Calculated properties

Crystal & Symmetry & Method & Result \\
\hline
Ca3CuGa3 & C2/m & DFT-r2SCAN & ε_2^inter(3 eV) 7.0; ε_2^inter(5 eV) 5.4 \\
Mg8Pd2In & C2/m & DFT-r2SCAN & ε_2^inter(0.5 eV) 99; ε_2^inter(0.75 eV) 73; ε_2^inter(1 eV) 51; ε_2^inter(1.25 eV) 38; ε_2^inter(1.5 eV) 34; ε_2^inter(2 eV) 20 \\
Hf10Ge7 & P-31m & DFT-r2SCAN & ε_2^inter(0.5 eV) 81; ε_2^inter(0.75 eV) 34; ε_2^inter(1 eV) 24; ε_2^inter(1.25 eV) 22; ε_2^inter(1.5 eV) 21; ε_2^inter(2 eV) 17 \\
Ra3Bi2MgO9 & P-3m1 & DFT-r2SCAN & ε_2^inter(3 eV) 1.2; ε_2^inter(5 eV) 2.0 \\
Tb9Sb5O5 & P4/n & DFT-r2SCAN & ε_2^inter(3 eV) 9.0; ε_2^inter(5 eV) 8.8 \\
Sr2CuRuO6 & I4/m & r²SCAN+U & ε_2^inter(0.5 eV) 3.4; ε_2^inter(0.75 eV) 1.4; ε_2^inter(1 eV) 0.97; ε_2^inter(1.25 eV) 3.1; ε_2^inter(1.5 eV) 5.0; ε_2^inter(2 eV) 5.8 \\
Na3AgIn2 & Fd-3m & DFT-r2SCAN & ε_2^inter(3 eV) 8.5; ε_2^inter(5 eV) 2.0 \\
Sr3Fe2RuO9 & P-3m1 & r²SCAN+U & ε_2^inter(0.5 eV) 12; ε_2^inter(0.75 eV) 11; ε_2^inter(1 eV) 4.6; ε_2^inter(1.25 eV) 3.9; ε_2^inter(1.5 eV) 3.2; ε_2^inter(2 eV) 2.3 \\
Ba2PdBi6 & P-3m1 & r²SCAN+rVV10 & ε_2^inter(0.5 eV) 95; ε_2^inter(0.75 eV) 66; ε_2^inter(1 eV) 50; ε_2^inter(1.25 eV) 31; ε_2^inter(1.5 eV) 26; ε_2^inter(2 eV) 19 \\
europium oxybromide & P4/nmm & r²SCAN+rVV10 & ε_2^inter(3 eV) 0.50; ε_2^inter(5 eV) 0.30 \\
EuCu6P2 & P4/mmm & DFT-r2SCAN & ε_2^inter(0.5 eV) 42; ε_2^inter(0.75 eV) 41; ε_2^inter(1 eV) 37; ε_2^inter(1.25 eV) 26; ε_2^inter(1.5 eV) 15; ε_2^inter(2 eV) 11 \\
FeGe & Pnma & DFT-r2SCAN & ε_2^inter(3 eV) 13; ε_2^inter(5 eV) 13 \\